LaY3B24 (P4/mmm, #123) was studied in r2SCAN, where its CIELAB lightness L* equals 46, its CIELAB a* equals -7, its CIE 1976 b* coordinate equals -22 and its C*ab equals 23.
LaSc2NiIr2Sn3 (Amm2, #38) was studied in r2SCAN, where its CIELAB lightness L* equals 76, its CIELAB a* equals 0.00, its CIE 1976 b* coordinate equals -1 and its C*ab equals 1.
Within r2SCAN, EuHg3 (P63/mmc) is found to have a CIELAB lightness L* of 79, a CIELAB a* of -4, a CIE 1976 b* coordinate of -1 and a C*ab of 5.
Cs3Ca4F12 (Im-3m, #229) was studied in r2SCAN, where its CIELAB lightness L* equals 20, its CIELAB a* equals -1, its CIE 1976 b* coordinate equals -2 and its C*ab equals 2.
Within r2SCAN+rVV10, BaAuSb (P63/mmc, #194) is found to have a CIELAB lightness L* of 76, a CIELAB a* of -2, a CIE 1976 b* coordinate of 10 and a C*ab of 11.
Within r2SCAN, Zr2Ni2Zn3 (C2/m, #12) is found to have a CIELAB lightness L* of 79, a CIELAB a* of 1, a CIE 1976 b* coordinate of 6 and a C*ab of 6.
PtInSi (P4/nmm, #129) was studied in r2SCAN, where its CIELAB lightness L* equals 73, its CIELAB a* equals 4, its CIE 1976 b* coordinate equals 0.00 and its C*ab equals 4.
Within r2SCAN, VNiB2 (Pnma, #62) is found to have a CIELAB lightness L* of 76, a CIELAB a* of 0.00, a CIE 1976 b* coordinate of 3 and a C*ab of 3.
MnFeRuGe (F-43m, #216) was studied in r2SCAN, where its CIELAB lightness L* equals 76, its CIELAB a* equals 1, its CIE 1976 b* coordinate equals -3 and its C*ab equals 3.
Within r2SCAN, BaSr2In6 (P6/mmm, #191) is found to have a CIELAB lightness L* of 71, a CIELAB a* of 9, a CIE 1976 b* coordinate of -6 and a C*ab of 11.
Within r2SCAN, Ir2PtZn6 (P6/mmm) is found to have a CIELAB lightness L* of 78, a CIELAB a* of -1, a CIE 1976 b* coordinate of 7 and a C*ab of 7.
Within r2SCAN, TiNbV (P4/nmm, #129) is found to have a CIELAB lightness L* of 79, a CIELAB a* of 3, a CIE 1976 b* coordinate of 3 and a C*ab of 5.
La2PS (P4/mmm, #123) was studied in r2SCAN+rVV10, where its CIELAB lightness L* equals 54, its CIELAB a* equals -3, its CIE 1976 b* coordinate equals -6 and its C*ab equals 7.
Within r2SCAN, Zr3Au4 (I4/mmm, #139) is found to have a CIELAB lightness L* of 78, a CIELAB a* of -1, a CIE 1976 b* coordinate of 0.00 and a C*ab of 1.
Sr3GeN (Pm-3m, #221) was studied in r2SCAN+rVV10, where its CIELAB lightness L* equals 51, its CIELAB a* equals -3, its CIE 1976 b* coordinate equals -13 and its C*ab equals 13.
ErPt (Pnma) was studied in r2SCAN, where its CIELAB lightness L* equals 72, its CIELAB a* equals 4, its CIE 1976 b* coordinate equals -3 and its C*ab equals 5.